Zn2GeTe4 in I-42m, at 600 K by r2SCAN+rVV10 -> phonon frequency below which 50% of the heat is carried for a grain size of 100 nm 34 cm⁻¹, phonon frequency below which 90% of the heat is carried for a grain size of 100 nm 68 cm⁻¹
W3Zr electrode on amorphous SiO2 by r2SCAN with HSE06 band edges (remark: a learned potential made the glass; doubtful) -> hole barrier height 5.487 eV
tetragonal NiPd5 in P4/mmm, No. 123, (001) face, Pd-terminated, with Ni beneath by r2SCAN -> E_vac − E_F 4.85 eV
monoclinic LaNdO2(O2) in Cm, No. 8, temperature: 300 by Boltzmann equation in the hybrid HSE06 -> κ_l,avg (HSE06, T = 300 K) 8.4 W/mK, lattice thermal conductivity along the least conductive direction at 300 K (BTE, HSE06) 6.48 W/mK, highest-to-lowest directional ratio of lattice thermal conductivity κ_l at 300 K obtained by solving the BTE with HSE06 1.46, phonon ⟨Γ/ω⟩ at 300 K (HSE06, BTE) 1.97 %, coherence fraction κ_C/κ_L at 300 K (HSE06, BTE) 2.05 %
rhombohedral Ag4CuCl5 in R3m, No. 160, biaxial ε_∥ = +2.4%, (0001) plane by PBEsol (remark: doubtful: the gap is so narrow that the bands may be inverted) -> m_e* 0.22 m0
monoclinic Pr5C2Br9 in P21/c, No. 14 by r2SCAN+rVV10 -> energy separation between the two highest valence bands 0.00 eV
tetragonal MgAl3 in P4/mmm, No. 123, spin-orbit: if heavy by anisotropic Eliashberg theory in r2SCAN -> T_c (anisotropic Eliashberg, r2SCAN, any SOC correction included) 0.7 K
Co10Al3B8 in Immm by r2SCAN -> maximum on-site magnetic moment 0.81 Bohr magnetons, saturation magnetization 0.00 T, absolute DOS spin polarization at E_F 0.00 %, lowest energy among non-FM spin configurations, referenced to FM -17 meV per magnetic atom
cubic BiRhTe in P213, No. 198 by phonons at Γ and the response to a field (r2SCAN) -> static dielectric constant used in AMSET 41.4, ħω_po 20 meV
orthorhombic Mg5(BO3)3F in Pnma, No. 62, F vacancy by r2SCAN with HSE06 band edges -> number of unpaired electrons in the +1 charge state 0.00, number of unpaired electrons in the 0 charge state 1, number of unpaired electrons in the -1 charge state 0.00
Ba2AgZn4In3 in P-4m2 by r2SCAN -> absorptive part of the interband relative permittivity at 3 eV 10, absorptive part of the interband relative permittivity at 5 eV 4.6
quadruple perovskite HoCu3Fe4O12 by HSE06 (remark: 4f levels left out) -> calculated minimum vertical gap between the valence and conduction bands 2.05 eV
rhombohedral CaNbN2 in R-3m, No. 166 by r2SCAN -> absorptive part of the interband relative permittivity at 0.5 eV 0.52, absorptive part of the interband relative permittivity at 0.75 eV 2.6, absorptive part of the interband relative permittivity at 1 eV 2.5, absorptive part of the interband relative permittivity at 1.25 eV 2.0, absorptive part of the interband relative permittivity at 1.5 eV 1.8, absorptive part of the interband relative permittivity at 2 eV 2.5
cubic IrSb2 in Fm-3m, No. 225 by MACE-MPA-0 (machine-learned potential) -> mean atomic volume 22.7 Å³ per atom
La2RuIn in Amm2 by r2SCAN -> real part of the dielectric function at 633 nm -0.41, Im(ε) at 633 nm 24
orthorhombic YAlGeO5 in Pbam, No. 55 by r2SCAN -> shortest Ge–O distance 1.75 Å, shortest Al–O distance 1.88 Å, shortest Y–O distance 2.28 Å